Calculated properties

C6Mo2Si3Ta in P3m1, #156 by r2SCAN -> unit-cell volume 141.4 Å³, number of atoms in the cell 12, volume per atom 11.78 Å³
EuO16P4Y3 in Cm, #8 by r2SCAN -> cell volume 582.2 Å³, number of formula units Z 2, volume per atom 12.13 Å³
NPtV3 in Pmmm, #47 by HSE06 -> unit cell volume (Z = 1) 58.60 Å³, volume per atom 11.72 Å³
Cl3Cr in C2/m, #12 by rev-vdW-DF2 -> unit-cell volume (Z = 4) 355.5 Å³
As4Co2Fe39Si12W in Cmm2, #35 by r2SCAN -> cell volume 1400 Å³, number of formula units Z 2
NaS2Sc in R-3m, #166 by PBEsol -> conventional cell volume (hexagonal axes, Z = 3) 235.9 Å³, volume per atom 19.65 Å³
AgSe2Tl in P-31m, #162 by PBE+D3 -> unit cell volume (Z = 6) 666.7 Å³, volume per atom 27.78 Å³
SrRu2Ga3 in P6/mmm by HSE06 -> unit-cell volume (6 atoms) 110.0 Å³, volume per atom 18.33 Å³
CaNiPN in P4/nmm by r2SCAN -> volume of the conventional unit cell (8 atoms) 107.5 Å³
La2S2Se in Immm, #71 by PET-OMAD-S (machine-learned potential) -> conventional cell volume 326.7 Å³, number of atoms in the cell 10
BeS2Zn in P-4m2, #115 by SG4 -> unit-cell volume (Z = 1) 66.00 Å³
Cd6SeTe5 in R3, #146 by r2SCAN -> conventional cell volume (hexagonal axes, 36 atoms) 1229 Å³, volume per atom 34.13 Å³
AlBBeMnO6 in P21/c, #14 by r²SCANh -> unit cell volume (40 atoms) 313.2 Å³
Be8OSe7 in P3m1, #156 by r2SCAN -> conventional cell volume (Z = 1) 251.3 Å³
Ca2O13Ti4V2 in C2/m, #12 by PBE+U -> cell volume (Z = 2) 525.4 Å³, volume per atom 12.51 Å³
GeNiV in I4/mmm, #139 by r2SCAN -> cell volume V (Z = 4) 158.3 Å³
Al35SbB12N48 in P1 by r2SCAN -> unit cell volume (Z = 1) 932.2 Å³, volume per atom 9.710 Å³
Hg2In in I4/mmm, #139 by PBE+D3(BJ) -> unit cell volume 151.7 Å³, number of atoms in the cell 6
CsO12Se2Ta3 in P-3m1, #164 by r2SCAN -> unit cell volume 284.2 Å³, number of formula units Z 1
chalcopyrite AlCuTe2 by PBEsol -> cell volume V (16 atoms) 430.5 Å³
Ga2GeTe in I-42d by r²SCANh -> cell volume (Z = 4) 421.4 Å³
B1 PbSe by PET-MAD-S 1.6 (machine-learned potential) -> conventional cell volume (8 atoms) 236.7 Å³, volume per atom 29.59 Å³
Ga3AlN4 in Pm by HSE06 -> volume of the unit cell (8 atoms) 88.96 Å³
MoN3NbTi in Cm, #8 by PBEsol -> volume of the unit cell 119.6 Å³, number of formula units Z 2, volume per atom 9.963 Å³